First-principles data

Within r²SCAN+rVV10, rhombohedral ZrPbO₃ (R3c, rhombohedral) (gap: HSE06, wavelength: 589, thickness: 500) is found to have a calculated EP at the smallest direct gap of 3.34 eV. NbOBr₂ (C2/m, monoclinic) (gap: HSE06, wavelength: 589, thickness: 500) was studied in DFT-r2SCAN, where its calculated EP at the smallest direct gap equals 0.00 eV. Cs3VS4 (Pnma) was studied in r²SCAN+rVV10, where its calculated EP at the smallest direct gap equals 0.00 eV. strontium zirconium titanium oxide (Sr₂ZrTiO₆) (P4/mmm, tetragonal) was studied in DFT-r2SCAN, where its calculated EP at the smallest direct gap equals 0.16 eV. Within r²SCAN+rVV10, indium gallium bromide (InGaBr₄) (Pnna, orthorhombic) is found to have a calculated EP at the smallest direct gap of 0.00 eV. Nb₂NaO₄Br₃ (Cmm2, orthorhombic) (gap: HSE06, wavelength: 589, thickness: 500) was studied in r²SCAN+rVV10, where its calculated EP at the smallest direct gap equals 0.02 eV. Within r²SCAN+rVV10, ilmenite-type AgSbO₃ is found to have a calculated EP at the smallest direct gap of 0.21 eV. In₂MgSiP₄ (Pmn2₁, orthorhombic) (gap: HSE06, wavelength: 589, thickness: 500) was studied in DFT-r2SCAN, where its calculated EP at the smallest direct gap equals 2.11 eV. Within r²SCAN+rVV10, mercury indium selenide (HgIn₂Se₂) (P-3m1, trigonal) is found to have a calculated EP at the smallest direct gap of 3.79 eV. strontium phosphide (SrP) (P-62m, hexagonal) was studied in r²SCAN+rVV10, where its calculated EP at the smallest direct gap equals 0.20 eV and its calculated absorption onset offset E_onset − Eg equals 0.72 eV. NaB₅C (Pnma, orthorhombic) was studied in r²SCAN+rVV10, where its calculated EP at the smallest direct gap equals 0.19 eV. Within DFT-r2SCAN, magnesium zinc sulfide (MgZn₃S₄) (P-43m, cubic) is found to have a calculated EP at the smallest direct gap of 10.62 eV. Within r²SCAN+U, potassium iron molybdenum oxide (KFeMo₂O₈) (P-3m1, trigonal) (gap: HSE06, wavelength: 589, thickness: 500) is found to have a calculated EP at the smallest direct gap of 0.00 eV. KMgSb (P4/nmm) was studied in r²SCAN+rVV10, where its calculated EP at the smallest direct gap equals 0.00 eV and its calculated absorption onset offset E_onset − Eg equals 0.27 eV. In₂MgO₂Cl₄ (C2/m, monoclinic) (gap: HSE06, wavelength: 589, thickness: 500) was studied in DFT-r2SCAN, where its calculated EP at the smallest direct gap equals 0.42 eV. magnesium titanium chloride (MgTiCl₆) (R3, rhombohedral) (gap: G0W0, wavelength: 238, thickness: 500) was studied in r²SCAN+rVV10, where its calculated EP at the smallest direct gap equals 0.33 eV.